At the PET-OMat-S (machine-learned potential) level, B2 InRh shows a conventional cell volume of 33.94 Å³ and a number of atoms in the cell of 2.
At the GGA-PBE level, Ga2AlP2Sb in P3m1 shows a unit cell volume of 144.5 Å³, a number of formula units Z of 1 and a volume per atom of 24.09 Å³.
At the PET-OMat-S (machine-learned potential) level, Ag2NiSn in Fm-3m, No. 225 shows a cell volume (Z = 4) of 277.3 Å³ and a volume per atom of 17.33 Å³.
At the HSE12s level, CaMgAl4 in F-43m, No. 216 shows a unit cell volume of 484.0 Å³, a number of atoms in the cell of 24 and a volume per atom of 20.17 Å³.
According to SevenNet-0 (machine-learned potential), hcp yttrium has a unit-cell volume (2 atoms) of 65.09 Å³.
According to GGA-PBEsol, Ni5Cu3Au in Imm2 has a volume of the unit cell of 205.7 Å³, a number of atoms in the cell of 18 and a volume per atom of 11.43 Å³.
At the r2SCAN+D3(BJ) level, InNbF8 in Amm2, No. 38 shows a cell volume V of 244.6 Å³ and a number of formula units Z of 2.
According to GGA-PBE, lutetium monosilicide in Cmcm, No. 63 has a unit cell volume (8 atoms) of 160.2 Å³.
At the r²SCAN level, NiPtSb2 in P-3m1 shows a volume of the conventional unit cell of 75.87 Å³ and a number of formula units Z of 1.
According to optPBE-vdW, BaAcO2I in I4mm, No. 107 has a cell volume of 277.3 Å³ and a number of formula units Z of 2.
At the r²SCAN level, PoO2 in Fm-3m shows a unit cell volume (Z = 4) of 162.1 Å³ and a volume per atom of 13.51 Å³.
According to PET-MAD-S 1.6 (machine-learned potential), LaYAl2 in P4/mmm has a unit-cell volume (Z = 1) of 102.2 Å³.
According to r²SCAN, fayalite (iron orthosilicate) has a unit-cell volume (Z = 4) of 303.8 Å³.
According to r2SCAN+rVV10, BiCdSe2Cl in C2/m, No. 12 has a cell volume of 525.6 Å³ and a number of formula units Z of 4.
According to HISS, Ba3SrTa2O9 in P-3m1, No. 164 has a volume of the unit cell of 229.8 Å³ and a number of formula units Z of 1.
According to GFN1-xTB (tight binding), ordered Ge0.25Si0.75 in P2/m, No. 10 has a unit cell volume (8 atoms) of 180.4 Å³.